Computed values

Compound, Symmetry, Functional, Result
Zn3MgS3Te, "R3m, rhombohedral", r²SCAN, unit-cell volume (hexagonal axes) 539.0 Å³; number of atoms in the cell 24; volume per atom 22.46 Å³
Mn3Zn2O8, "P4_332, cubic", r2SCAN+U, unit-cell volume 548.1 Å³; number of atoms in the cell 52
Ca2Cs3Cl7, "I4/mmm, tetragonal", MACE-MPA-0 (machine-learned potential), unit-cell volume 843.7 Å³; number of atoms in the cell 24
GdAgSi2, C2/m, PBE+U, unit-cell volume 634.2 Å³; number of atoms in the cell 32
BiNa2SbSe4, "P2/m, monoclinic", r²SCAN, unit-cell volume (Z = 1) 211.1 Å³; volume per atom 26.39 Å³
Mo2PuKO8, "P-3m1, trigonal", r²SCAN, unit-cell volume (12 atoms) 231.6 Å³; volume per atom 19.30 Å³
In4As3Te, "I-42m, tetragonal", r2SCAN+rVV10, unit-cell volume (Z = 2) 496.0 Å³
Ba2N2I, "C2/c, monoclinic", BEEF-vdW, unit-cell volume 564.4 Å³; number of atoms in the cell 20
InAl5Ag6O12, "P-31m, trigonal", GGA-PBEsol, unit-cell volume 276.1 Å³; number of formula units Z 1
Mo2NbN3, "P6_3/mmc, hexagonal", GGA-PBEsol, unit-cell volume 120.3 Å³; number of atoms in the cell 12
SrAg4Ga2, I4/mmm, r2SCAN+rVV10, unit-cell volume 269.4 Å³; number of formula units Z 2; volume per atom 19.24 Å³
KNa7Pb2O7, P21/c, r²SCAN, unit-cell volume 1102 Å³; number of formula units Z 4
ζ-Nb2O5, -, HSE, unit-cell volume (28 atoms) 337.1 Å³; volume per atom 12.04 Å³
SnHfO4, "Pmmm, orthorhombic", r²SCAN, unit-cell volume (Z = 2) 148.2 Å³
Al6Pt4RhIr, "I4/mmm, tetragonal", GGA-PBEsol, unit-cell volume 337.5 Å³; number of atoms in the cell 24; volume per atom 14.06 Å³
Cu2SrS2, "Fddd, orthorhombic", r²SCAN, unit-cell volume 756.4 Å³; number of formula units Z 8